Calculated properties

Formula; Method; Remark; Result; experimental value
cubic GaP(110)/tetragonal CuInS2(110) heterojunction; r2SCAN+rVV10 with dielectric-dependent hybrid r2SCAN band edges; -; valence band offset (film relative to the substrate) -0.12 eV; -
monoclinic BaBiO3(111)/tetragonal InGaSb2(112) [zincblende (110)] heterojunction; r2SCAN+rVV10 with HSE06 band edges; -; "valence band offset (film relative to the substrate) -1.01 eV; conduction band offset (film relative to the substrate) -0.536 eV"; -
cubic KI(110)/monoclinic ZnWO4(010) heterojunction; r2SCAN+rVV10 with HSE06 band edges; -; "valence band offset (film relative to the substrate) 1.31 eV; conduction band offset (film relative to the substrate) 1.68 eV"; -
cubic RbBr(110)/cubic La2O3(110) heterojunction; r2SCAN+rVV10 with HSE06 band edges; -; "valence band offset (film relative to the substrate) -0.861 eV; conduction band offset (film relative to the substrate) -0.411 eV"; -
cubic Li2O(111)/cubic Si(100) heterojunction; r2SCAN+rVV10 with HSE06 band edges; -; "valence band offset (film relative to the substrate) -3.71 eV; conduction band offset (film relative to the substrate) 1.84 eV"; -
Ibam Ba2ZnBi2(110) on R-3m NaYS2(0001); r2SCAN+rVV10 with HSE06 band edges; -; "valence band offset (film relative to the substrate) 3.29 eV; conduction band offset (film relative to the substrate) 0.142 eV"; -
Pn-3m Cu2O(110) on P-4m2 InGaAs2(100) [zincblende (110)]; r2SCAN+rVV10 with HSE06 band edges; -; "valence band offset (film relative to the substrate) -0.44 eV; conduction band offset (film relative to the substrate) 0.96 eV"; -
I-42d CdSnAs2(100) on F-43m GaSb(100), fit 2; r2SCAN+rVV10 with HSE06 band edges; not checked against measurements; "valence band offset (film relative to the substrate) -0.42 eV; conduction band offset (film relative to the substrate) -0.84 eV"; -
F-43m GaAs(110) on F-43m CdTe(110); r2SCAN+rVV10 with HSE06 band edges; -; "valence band offset (film relative to the substrate) 0.450 eV; conduction band offset (film relative to the substrate) 0.464 eV"; the interface of GaAs with CdTe: valence band offset = 0.21 eV (in size, (110) face, crystalline CdTe on cleaved GaAs(110), photoemission), conduction band offset = 0.13 eV (GaAs's edge is the higher, (110) face, crystalline CdTe on cleaved GaAs(110), photoemission)
C2/m Zn2V2O7(021) on P-4m2 InGaSb2(100) [zincblende (110)]; r2SCAN+rVV10 with HSE06 band edges; -; "valence band offset (film relative to the substrate) -3.41 eV; conduction band offset (film relative to the substrate) -0.0685 eV"; -
Fm-3m ZrO2(111) on R-3m RbLaS2(0001); r2SCAN+rVV10 with HSE06 band edges; -; "valence band offset (film relative to the substrate) -4.28 eV; conduction band offset (film relative to the substrate) -2.71 eV"; -
rhombohedral LaAlO3(11-20)/rhombohedral GeTe(11-20) heterojunction; r2SCAN+rVV10 with HSE06 band edges; -; "valence band offset (film relative to the substrate) -3.49 eV; conduction band offset (film relative to the substrate) 1.05 eV"; -
monoclinic ZrS3(001)/trigonal CaMg2As2(0001) heterojunction; r2SCAN+rVV10 with HSE06 band edges; -; "valence band offset (film relative to the substrate) -1.61 eV; conduction band offset (film relative to the substrate) -1.49 eV"; -
P4/nmm SrHBr(001) on C2/c Li3TaO4(001); r2SCAN+rVV10 with HSE06 band edges; -; "valence band offset (film relative to the substrate) 1.59 eV; conduction band offset (film relative to the substrate) 0.211 eV"; -
Fm-3m LiBr(100) on F-43m AlP(100); r2SCAN+rVV10 with HSE06 band edges; -; "valence band offset (film relative to the substrate) -2.71 eV; conduction band offset (film relative to the substrate) 1.16 eV"; -
orthorhombic SrN6(001)/cubic Si(110) heterojunction; r2SCAN+rVV10 with HSE06 band edges; -; "valence band offset (film relative to the substrate) -2.32 eV; conduction band offset (film relative to the substrate) 1.48 eV"; -